Simulation summary

Within PET-MAD-S 1.6 (machine-learned potential), Pd4Cu3Pb in I4/mmm is found to have a cell volume V of 235.8 Å³ and a number of formula units Z of 2.

cubic NbRu₂Li intermetallic in Fm-3m was studied in PET-MAD-S 1.6 (machine-learned potential), where its cell volume V (Z = 4) equals 225.8 Å³.

Within SevenNet-l3i5 (machine-learned potential), orthorhombic AgPt₃AlGa intermetallic in Pmc2₁ is found to have a cell volume V (Z = 2) of 187.3 Å³.

trigonal AgAlSe₂ (silver aluminum selenide) in P3m1 was studied in HSE06 hybrid DFT, where its cell volume V (4 atoms) equals 85.63 Å³ and its volume per atom equals 21.41 Å³.

orthorhombic Ti₆TaBi intermetallic in Amm2 was studied in r2SCAN meta-GGA, where its cell volume V equals 292.8 Å³ and its number of atoms in the cell equals 16.

AuSnF3 in P21/m was studied in r²SCAN+rVV10, where its cell volume V (10 atoms) equals 155.7 Å³.

orthorhombic Mn₂InB₂ (manganese indium boride) in Cmmm was studied in PET-OMat-S (machine-learned potential), where its cell volume V equals 105.7 Å³ and its number of formula units Z equals 2.

Within r²SCAN+rVV10, tetragonal HgAg₂GeTe₄ in I-42m is found to have a cell volume V of 506.2 Å³, a number of atoms in the cell of 16 and a volume per atom of 31.64 Å³.

trigonal Ba₂YS₃ (barium yttrium sulfide) in P-3m1 was studied in DFT (PBEsol), where its cell volume V (Z = 1) equals 161.3 Å³.

Within DFT (PBEsol), YAg2Al in P63/mmc is found to have a cell volume V (Z = 2) of 158.9 Å³.

Within r2SCAN meta-GGA, PbSeS in Ima2 is found to have a cell volume V (Z = 4) of 306.7 Å³.

NaCl-type lanthanum monosulfide was studied in PET-OMat-S (machine-learned potential), where its cell volume V (Z = 4) equals 203.2 Å³.

orthorhombic ZrVMn intermetallic in Imma was studied in DFT (PBE), where its cell volume V equals 185.0 Å³ and its number of atoms in the cell equals 12.

Within r²SCAN+rVV10, Pt3Te7 in P-3 is found to have a cell volume V of 509.8 Å³, a number of formula units Z of 2 and a volume per atom of 25.49 Å³.

tetragonal Sn₂Hf₄SiGeO₁₆ in P-4m2 was studied in DFT (PBEsol), where its cell volume V equals 290.5 Å³, its number of formula units Z equals 1 and its volume per atom equals 12.10 Å³.

Within DFT (PBE), tetragonal ordered GaP₀.₈As₀.₂ in I-4m2 is found to have a cell volume V of 428.2 Å³ and a number of atoms in the cell of 20.